## CoSbO4 (P21/c)
r²SCAN+U results
volume of the conventional unit cell (Z = 2): 130.0 Å³

## LaLuTa2O8 (C2)
r2SCAN meta-GGA results
cell volume V: 307.4 Å³
number of atoms in the cell: 24
volume per atom: 12.81 Å³

## Sr2TiRuO6 (P4/mmm)
MACE-MPA-0 (machine-learned potential) results
unit cell volume (Z = 1): 124.5 Å³

## SrBa2Br5Cl (Cm)
DFT (PBEsol) results
conventional cell volume (18 atoms): 618.1 Å³

## GdGaWO6 (P321)
r²SCAN+U results
unit cell volume: 325.9 Å³
number of formula units Z: 3
volume per atom: 12.07 Å³

## LiRhSi2O6 (R3)
DFT (PBEsol) results
cell volume (hexagonal axes): 253.1 Å³
number of formula units Z: 3

## CaAuBiSe3 (P21/m)
PET-OMAD-S (machine-learned potential) results
unit cell volume: 295.1 Å³
number of atoms in the cell: 12

## HgS (mercuric sulfide) (P42/mnm)
DFT (PBEsol) results
unit-cell volume: 213.4 Å³
number of atoms in the cell: 8

## GdRh3B (Pm-3m)
MACE-MPA-0 (machine-learned potential) results
unit cell volume (Z = 1): 75.21 Å³

## MoRh4 (I4/mmm)
PBEsol+D3(BJ)-ATM results
cell volume V (10 atoms): 135.8 Å³

## L10 PtFe (P4/mmm)
DFT (PBE) results
cell volume V: 28.23 Å³
number of formula units Z: 1

## TiVC2 (R-3m)
MACE-MPA-0 (machine-learned potential) results
volume of the conventional unit cell (hexagonal axes): 113.8 Å³
number of atoms in the cell: 12

## Sr2MgAu3Zn4 (P-4m2)
r2SCAN meta-GGA results
cell volume V: 213.9 Å³
number of atoms in the cell: 10

## NaBrF2 (P63/mmc)
TM results
unit cell volume (8 atoms): 142.0 Å³

## RaTe (Fm-3m)
r²SCAN+rVV10 results
volume of the conventional unit cell (Z = 4): 375.4 Å³

## SrCaAl2 (Amm2)
mBEEF results
remark: doubtful: it relaxed to a cell whose proportions differ from the given one's by over 8%
unit cell volume: 246.6 Å³
number of formula units Z: 2